Computed values

We ran r2SCAN meta-GGA on CsCl-type CoSi in Pm-3m and found that its total magnetic moment per formula unit is 0.93 μB. We ran r2SCAN meta-GGA on Nd2MgSiO6 in P21/c (remark: 4f moments left out) and found that its total magnetic moment per formula unit is 0.00 μB. When CrRh6Au intermetallic in P4/mmm is calculated with DFT (PBEsol), the total magnetic moment per formula unit is 0.32 μB. When Na6Ta3Cl13 (sodium tantalum chloride) in Fm-3m is calculated with r2SCAN meta-GGA, the total magnetic moment per formula unit is 0.00 μB. We ran r2SCAN meta-GGA on RbMo2O4 (rubidium molybdenum oxide) in P1 and found that its total magnetic moment per formula unit is 0.00 μB. When B-type gadolinium sesquioxide is calculated with r2SCAN meta-GGA, the total magnetic moment per formula unit is 0.00 μB. When Ni5(TeO3)4Cl2 in C2/c is calculated with r2SCAN+U+rVV10, the total magnetic moment per formula unit is 0.00 μB. When Fe2Pd3Ni intermetallic in C2/m is calculated with optB88-vdW (remark: another spin order may be lower), the total magnetic moment per formula unit is 7.50 μB. We ran r2SCAN+rVV10 on TlYTe2 (thallium yttrium telluride) in P-3m1 and found that its total magnetic moment per formula unit is 0.00 μB. We ran DFT (PBEsol) on Ca2ZnAl3 intermetallic in R-3m and found that its total magnetic moment per formula unit is 0.00 μB. We ran r2SCAN meta-GGA on FeMo(SO4)3 in R-3 and found that its total magnetic moment per formula unit is 2.00 μB. When Cr5C2Se in P1 is calculated with r2SCAN meta-GGA, the total magnetic moment per formula unit is 4.06 μB. We ran OFR2 on CuGeF6 in R-3 (remark: another spin order may be lower) and found that its total magnetic moment per formula unit is 1.00 μB. We ran r2SCAN meta-GGA on CrAu5 intermetallic in Pmmm and found that its total magnetic moment per formula unit is 0.00 μB. We ran r2SCAN+rVV10 on Ba2Ni3C6 (barium nickel carbide) in P-3m1 (remark: the magnetic order is undecided) and found that its total magnetic moment per formula unit is 0.70 μB. We ran r2SCAN meta-GGA on Gd2GeO5 in P21/c and found that its total magnetic moment per formula unit is 0.00 μB. When TiNbAu8 intermetallic in P4/m is calculated with WC (remark: another spin order may be lower), the total magnetic moment per formula unit is 0.78 μB. When Ac2MgThO6 (actinium magnesium thorium oxide) in P21/c is calculated with r2SCAN meta-GGA, the total magnetic moment per formula unit is 0.00 μB. We ran r2SCAN meta-GGA on Ti6Fe5In2 intermetallic in R-3m and found that its total magnetic moment per formula unit is 3.53 μB. When Ca3CTe in Pm-3m is calculated with r2SCAN+rVV10, the total magnetic moment per formula unit is 0.00 μB. When CsTi28B32O8N8 in P3m1 is calculated with r2SCAN+rVV10, the total magnetic moment per formula unit is 0.00 μB. We ran r2SCAN meta-GGA on Mn2Ga3 in Cmmm and found that its total magnetic moment per formula unit is 0.00 μB. We ran DFT (PBE) on ZrCo3B2 (zirconium cobalt boride) in P6/mmm and found that its total magnetic moment per formula unit is 0.00 μB. When MgMnMo3O8 (magnesium manganese molybdenum oxide) in P63mc is calculated with HSE06 hybrid DFT (remark: the magnetic order is undecided), the total magnetic moment per formula unit is 0.00 μB. When Co2Fe3 intermetallic in C2/m is calculated with DFT-LDA (remark: another spin order may be lower), the total magnetic moment per formula unit is 11.03 μB. When SrPtO3 (strontium platinum oxide) in Pnma is calculated with r2SCAN+rVV10, the total magnetic moment per formula unit is 0.00 μB. We ran r2SCAN meta-GGA on V3W2Bi2 intermetallic in I4/mmm and found that its total magnetic moment per formula unit is 0.00 μB. We ran DFT (PBEsol) on TiW3 in Fm-3m and found that its total magnetic moment per formula unit is 0.00 μB. When lutetium nickel borocarbide in I4/mmm is calculated with r2SCAN meta-GGA, the total magnetic moment per formula unit is 0.00 μB. We ran PBEsol+U+D3(BJ) on NdGeBi in Cmcm (remark: another spin order may be lower) and found that its total magnetic moment per formula unit is 3.06 μB. When La2FeGaC (lanthanum iron gallium carbide) in P4/mmm is calculated with DFT (PBEsol), the total magnetic moment per formula unit is 0.30 μB. We ran r2SCAN+rVV10 on Co4Ta5Te6 (cobalt tantalum telluride) in P-3m1 (remark: the magnetic order is undecided) and found that its total magnetic moment per formula unit is 0.81 μB.